{"compound": "Ta₂N", "space_group": "#162", "method": "r2SCAN meta-GGA", "elongation of the equilibrium shape": 1.05, "flatness of the equilibrium shape": 1, "share of the equilibrium shape on its main form of face [%]": 55, "mean surface energy of the equilibrium shape [J/m²]": 2.65, "formation energy of a 5 nm particle [eV per atom]": -0.752, "sphericity of the equilibrium shape": 0.93}